Simulation summary

We ran MACE-MPA-0+D3(BJ) (machine-learned potential) on Hf2PtS3Se3 (Cm, No. 8) and found that its ΔEf is -1.07 eV/atom.
We ran HSE06 on FrAmSe2 (R-3m) and found that its theoretical minimum vertical gap between the valence and conduction bands is 1.54 eV.